Calculated properties

At the DFT-r2SCAN level, Li3Ce2NpS6 (space group C2/m) shows a m*_DOS (electrons) of 1.2 m_0, a N_C (300 K) of 3.2e+19 cm^-3, a splitting between the lowest CB and the next like-spin CB of 0.00 eV, a valence-band density-of-states effective mass of 24 m_0, an effective density of states at the valence band edge at 300 K of 2.9e+21 cm^-3 and an energy separation to the next valence band of the same spin of 0.02 eV. According to DFT-r2SCAN, Lu4FeMg3 (space group P4/mmm) has an elastic modulus C33 of 72.54 GPa, an elastic modulus C44 of 50.20 GPa, a Voigt-Reuss-Hill Poisson ratio ν_VRH of 0.237, a polycrystalline longitudinal elastic wave velocity v_l of 3.743 km/s, an aggregate shear-wave velocity V_S of 2.196 km/s and a Θ_D (elastic) of 253.2 K. At the DFT-r2SCAN level, Ce2US5 (space group Pnma) shows an energy above the ground-state hull of 0.0 meV per atom, an E_coh of 5.76 eV per atom, a density of 6.10 g/cm3 and a ΔE_f with SOC of -2.248 eV per atom. According to HSE06 with spin–orbit coupling, electron carriers in ZnBa2F6 (space group No. 64) has a thermopower at 900 K for a doping level of 1e+18 cm⁻³ of -569 μV K⁻¹, a thermopower at 900 K for a doping level of 1e+19 cm⁻³ of -372 μV K⁻¹, a thermopower at 900 K for a doping level of 1e+20 cm⁻³ of -185 μV K⁻¹ and a thermopower at 900 K for a doping level of 1e+21 cm⁻³ of -54 μV K⁻¹. At the r²SCAN with HSE06 band edges level, H(i) in RhAs2 (space group No. 14) (in the growth limit that most favours this defect) (remark: further charges may be stable) shows an E_form (E_F at midgap) of 1.67 eV. According to DFT-r2SCAN, Ga2Ti6C (space group No. 189) has an e-ph resistivity at 300 K (I ∥ ab) of 135.3 uOhm cm, a phonon-limited resistivity along the c axis at 300 K of 16.64 uOhm cm, an electron-phonon coupling constant λ of 0.316 and an electron mean free path (EMFP) at 300 K of 3.846 nm. According to DFT-r2SCAN, Pd6Sr2Ge (space group No. 12) has a lightness (L*) of 77, a CIELAB a* of 2, a CIELAB b* (+ yellow, − blue) of 3 and a CIELAB chroma C* of 4. At the DFT-r2SCAN level, La2Rh5Cu5 (space group Pmmm) shows a mean atomic volume of 16 Å³ per atom. At the PET-OMAD-S (machine-learned potential) level, In2CdTe4 (space group No. 87) shows a lowest zone-center optical phonon frequency (negative if imaginary) of 30.30 cm^-1. According to r²SCAN+DMFT at 600 K with a fixed double counting, Fe3Hf2Si (space group No. 194) has a magnetic-ion contribution to the states at the poorer edge of the DMFT gap (0 if there is no gap or a wide band sets it) of 0.00 %. At the r²SCAN, for the best-conducting or the mean polarisation level, Ni4Nb (space group No. 74) (remark: above a zero of ε1 at 0.28 eV that is too damped to count) shows a first plasmon energy E_p (best-conducting or mean polarisation) of 15.11 eV. According to r²SCAN+rVV10, GdCa3Sb3 (space group No. 9) has a m_e*[010] of 0.89 m_0, an electron effective mass at 8° from the a axis of 0.97 m_0 and an effective electron mass at 8° to the ab-plane normal of 1.7 m_0. At the DFT-r2SCAN level, Y2Ga3Al3 (space group R-3m) shows a D(E_F) of 0.31 per eV per atom. At the r²SCAN+rVV10 shifted to the HSE06 gap level, ordered K0.5Na0.5MgSb (space group No. 99) shows a calculated E_onset − E_g of 0.08 eV, a photon energy hν at the 10 per micron onset of direct absorption of 2.82 eV, a 589 nm absorption coefficient due to k-conserving transitions of 2.2 per μm and an ideal solar cell efficiency η (thickness L = 0.5 μm, direct absorption) of 25.3 %. According to DFT-r2SCAN, La4Ti3O12 (space group P-1) has a number of electrons in occupied 5d states per La atom of 1.1, a DOS-weighted average of E − E_VBM over occupied La 5d states of -2.28 eV, a number of electrons in occupied 4f states per La atom of 0.2, a DOS-weighted average of E − E_VBM over occupied La 4f states of -1.32 eV, a number of electrons in occupied 3d states per Ti atom of 2.0 and a DOS-weighted average of E − E_VBM over occupied Ti 3d states of -2.65 eV. According to HSE06 with spin–orbit coupling, electron carriers in VK3O3S (space group No. 11) (remark: The electrons are so heavy that they may hop rather than move in bands, which the calculation assumes) has a (PF/τ)_max (300 K) of 11 ×10¹⁰ W/(m K² s), a (PF/τ)_max (600 K) of 11 ×10¹⁰ W/(m K² s) and a (PF/τ)_max (900 K) of 9.6 ×10¹⁰ W/(m K² s).